Calculated properties

[DFT-r2SCAN] SrCoNi2 (space group R-3m): elastic constant C11 = 179 GPa, elastic constant C12 = 50.9 GPa, elastic constant C13 = 25.6 GPa, elastic constant C33 = 117 GPa, elastic constant C44 = 13.7 GPa, elastic constant C14 = 7.0 GPa
[DFT-r2SCAN] LaZn2GaAl (space group Imm2): elastic constant C44 = 68.4 GPa, elastic constant C55 = 69.2 GPa, elastic constant C66 = 54.0 GPa
[DFT-r2SCAN] Sc2Ni2Ge (space group Immm): elastic constant C44 = 23.2 GPa, elastic constant C55 = 26.9 GPa, elastic constant C66 = 80.9 GPa
[DFT-r2SCAN] V6CrPt (space group Amm2): elastic constant C11 = 285 GPa, elastic constant C12 = 120 GPa, elastic constant C13 = 126 GPa, elastic constant C22 = 272 GPa, elastic constant C23 = 140 GPa, elastic constant C33 = 279 GPa
[DFT-r2SCAN] NpO2(IO3) (space group Pna2_1): elastic constant C44 = 58.5 GPa, elastic constant C55 = 16.0 GPa, elastic constant C66 = 21.7 GPa
[DFT-r2SCAN] YbMgPd (space group Pnma): elastic constant C44 = 35.1 GPa, elastic constant C55 = 24.3 GPa, elastic constant C66 = 34.0 GPa
[DFT-r2SCAN] NaPuMo2O8 (space group I-4): elastic constant C16 = 15.7 GPa
[r²SCAN+rVV10] C12H10F3N3O (space group P-1): elastic constant C45 = -1.0 GPa, elastic constant C46 = 0.5 GPa, elastic constant C56 = -0.7 GPa
[DFT-r2SCAN] NiRh5Se8 (space group F-43m) (remark: elastically unstable): elastic constant C11 = 114 GPa, elastic constant C12 = 116 GPa, elastic constant C44 = 32.3 GPa
[DFT-r2SCAN] Ba4PdCu3 (space group Pmm2): elastic constant C11 = 42.3 GPa, elastic constant C12 = 11.7 GPa, elastic constant C13 = 16.1 GPa, elastic constant C22 = 42.6 GPa, elastic constant C23 = 15.3 GPa, elastic constant C33 = 15.2 GPa
[DFT-r2SCAN] Sr5Mg4 (space group C2/m): elastic constant C44 = 13.6 GPa, elastic constant C55 = 6.3 GPa, elastic constant C66 = 13.3 GPa, elastic constant C15 = -1.1 GPa, elastic constant C25 = 0.2 GPa, elastic constant C35 = -2.4 GPa
[r²SCAN+U] BaCr2O4 (space group Pmmn): elastic constant C44 = 35.7 GPa, elastic constant C55 = 84.5 GPa, elastic constant C66 = 15.2 GPa
[DFT-r2SCAN] PrCoSi (space group P4/nmm): elastic constant C11 = 163 GPa, elastic constant C12 = 25.3 GPa, elastic constant C13 = 46.9 GPa, elastic constant C33 = 54.2 GPa, elastic constant C44 = 32.1 GPa, elastic constant C66 = 84.2 GPa
[DFT-r2SCAN] Mg3Pd2Zn4 (space group C2/m): elastic constant C11 = 130 GPa, elastic constant C12 = 51.7 GPa, elastic constant C13 = 52.8 GPa, elastic constant C22 = 172 GPa, elastic constant C23 = 63.3 GPa, elastic constant C33 = 107 GPa
[DFT-r2SCAN] Ca2PdSn2 (space group C2/m): elastic constant C46 = 2.6 GPa
[DFT-r2SCAN] La2Al4O9 (space group Pbam): elastic constant C44 = 58.1 GPa, elastic constant C55 = 64.3 GPa, elastic constant C66 = 108 GPa